SnGe3O8 (space group C2/m, #12) by r2SCAN => unit-cell volume (24 atoms) 240.1 Å³, volume per atom 10.01 Å³
cadmium zinc sulfide CdZn3S4 (space group P3m1, #156) by LDA => conventional cell volume 157.7 Å³, number of atoms in the cell 8, volume per atom 19.71 Å³